First-principles data

At the r2SCAN level, SnAl2InS6 in C2/c, monoclinic shows a plasma frequency of 1.12 eV, a rms Fermi velocity of 2.29 ×10⁵ m/s, a resistivity times mean free path of 95.9 ×10⁻¹⁶ Ω m², a lowest plasma frequency of 0.61 eV, a highest plasma frequency of 1.64 eV and a resistivity times mean free path along best axis of 46.8 ×10⁻¹⁶ Ω m².

According to r2SCAN, Ni12CrHf3 in P4/mmm, tetragonal has a plasma frequency of 2.44 eV, a rms Fermi velocity of 2.16 ×10⁵ m/s, a resistivity times mean free path of 32.1 ×10⁻¹⁶ Ω m², a lowest plasma frequency of 2.04 eV, a highest plasma frequency of 2.62 eV and a resistivity times mean free path along best axis of 24.8 ×10⁻¹⁶ Ω m².

At the r2SCAN with HSE06 band edges level, a Mo self-interstitial in dibismuth trimolybdenum dodecaoxide in P21/c, monoclinic (remark: further charges may be stable) shows a zero phonon line (electron capture at charge +6) of 2.22 eV, a relaxation energy (electron capture at charge +6) of 0.92 eV, a mean phonon energy (electron capture at charge +6) of 33 meV, a lower bound on the Huang Rhys factor (electron capture at charge +6) of 27.7, a classical barrier to nonradiative capture (electron capture at charge +6) of 0.47 eV and an emission peak if radiative (electron capture at charge +6) of 1.31 eV.

At the r2SCAN level, Na2Ca2C3O9 in Amm2, orthorhombic shows a powder d of 0.73 pm/V, a largest d with pump and harmonic polarised alike of 1.21 pm/V and a Miller ratio of 0.233 pm/V.

According to r2SCAN+rVV10 with HSE06 band edges, the O vacancy in C11H10O3 in P21, monoclinic (Wyckoff position 2a at (0.21, 1.0, 0.91), chemical potentials set by the host's decomposition phases) (remark: Its formation energy is below zero at every Fermi level, so either the crystal takes up this defect in bulk, or a competing phase that would limit it isn't listed) has a formation energy with Fermi level at valence band top (charge 0) of -0.36 eV and a formation energy with Fermi level at valence band top (charge -1) of 2.57 eV.

According to r2SCAN+rVV10, C17H13NO4Ti in P21, monoclinic has a mean Bader basin volume (N) of 12.6 Å³, a mean Bader basin volume (H) of 6.2 Å³, a mean Bader basin volume (Ti) of 8.2 Å³, a mean Bader basin volume (C) of 10.0 Å³ and a mean Bader basin volume (O) of 16.1 Å³.

According to r2SCAN, Li2AlH5 in Cmcm has a quadrupole coupling size (Al) of 8.29 MHz and a highest NQR line (Al) of 2.43 MHz.

At the r2SCAN+rVV10 level, CdTlK2Br6 in P21/c, monoclinic shows a volume of 32.1 Å³ per atom.

At the r2SCAN+rVV10 with HSE06 band edges level, a BN (110) (F-43m)/MgPdF6 (01-12) (R-3) heterostructure shows a valence offset (film less substrate) of 2.71 eV and a conduction offset (film less substrate) of 4.27 eV.

According to r2SCAN+rVV10, AsP3 in R3m has an energy of formation of 0.08 eV per atom.

According to r2SCAN+rVV10 shifted to the HSE06 gap, HfCeSr2As4 in P2/m, monoclinic has a theoretical onset above band gap of 0.31 eV, an onset of direct absorption at 10 per μm of 1.03 eV, a direct absorption at 589 nm of 43 per μm and an efficiency of an ideal solar cell 0.5 μm thick by direct absorption of 8.2 %.

According to r2SCAN+rVV10, Bi3Ho5 in Pnma, orthorhombic has an electrons per atom (filled shells, Ho 5d) of 2.2, a band centre from the Fermi level (filled shells, Ho 5d) of -1.90 eV, an electrons per atom (filled shells, Bi 6s) of 1.6, a band centre from the Fermi level (filled shells, Bi 6s) of -11.51 eV, an electrons per atom (filled shells, Bi 6p) of 3.7 and a band centre from the Fermi level (filled shells, Bi 6p) of -3.12 eV.

According to HSE06, CaLaAgSn in F-43m has a theoretical band gap of 0.00 eV.

At the r2SCAN level, GaAu6Mg5 in Immm, orthorhombic shows a resistivity times mean free path along worst axis of 13.1 ×10⁻¹⁶ Ω m².

According to r2SCAN, Pt3GeO8 in P2/m (temperature: 300) has a lattice thermal conductivity in its best direction at 300 K by the Boltzmann equation in r2SCAN of 56.33 W/(m K), a mean lattice thermal conductivity with one isotope of each element at 300 K by the Boltzmann equation in r2SCAN of 44.02 W/(m K), a share of the heat-carrying phonons' scattering that is by four-phonon collisions at 300 K by the Boltzmann equation in r2SCAN of 3.0 %, a free path beyond which half of the heat is carried at 300 K by the Boltzmann equation in r2SCAN of 97.0 nm, a lattice thermal conductivity along a at 300 K by the Boltzmann equation in r2SCAN of 36.22 W/(m K) and a lattice thermal conductivity along b at 300 K by the Boltzmann equation in r2SCAN of 56.33 W/(m K).

According to PBEsol, Mg5VO6 in C2/m has a bulk modulus of 165 GPa.

According to r2SCAN+U, V2CrSr3O9 in P-3m1, trigonal has a density of 5.48 g/cm³.

At the r2SCAN+rVV10 level, KCdAsCl6 in P312 shows an electrons per atom (filled shells, K 3p) of 6.0, a band centre from the valence band top (filled shells, K 3p) of -11.70 eV, an electrons per atom (filled shells, Cd 4d) of 10, a band centre from the valence band top (filled shells, Cd 4d) of -6.95 eV, an electrons per atom (filled shells, As 4s) of 2.0 and a band centre from the valence band top (filled shells, As 4s) of -8.86 eV.

At the r2SCAN level, chalcopyrite copper gallium selenide shows a density of 5.55 g/cm³ and a cohesive energy of 3.52 eV/atom. Experiment gives CuGaSe2 (I-42d) a density of 5.56 g/cm³ (chalcopyrite) and a cohesive energy of 3.456 eV per atom (mass spectrometry).

At the r2SCAN level, Ga2Pd4Ca3 in C2/m, monoclinic shows a states at the Fermi level per eV per atom of its element (Ca 3d) of 0.26, a states at the Fermi level per eV per atom of its element (Pd 4d) of 0.19, a states at the Fermi level per eV per atom of its element (Ga 4s) of 0.067 and a states at the Fermi level per eV per atom of its element (Ga 4p) of 0.75.

At the r2SCAN level, La3YO6 in Ia-3 shows an elastic constant (C11) of 174 GPa, an elastic constant (C12) of 96.6 GPa and an elastic constant (C44) of 51.3 GPa.

According to HSE06, interstitial Te in Cd3ZnTe4 in P-43m has a zero phonon line (electron capture at charge +1) of 1.36 eV, a relaxation energy (electron capture at charge +1) of 0.18 eV, a mean phonon energy (electron capture at charge +1) of 17 meV, a lower bound on the Huang Rhys factor (electron capture at charge +1) of 10.5, a classical barrier to nonradiative capture (electron capture at charge +1) of 1.91 eV and an emission peak if radiative (electron capture at charge +1) of 1.18 eV.

According to r2SCAN, Ho2IrCu in P21/m has a shear modulus of 29 GPa and a Young's modulus of 79 GPa.

At the r2SCAN+rVV10 level, KCd3Cl7·4H2O in P21/m, monoclinic shows a hole mass (along b) of 1.5 m_e, a hole mass (at 13° from the normal to the ab plane) of 5.0 m_e and a hole mass (at 13° from a) of 42 m_e.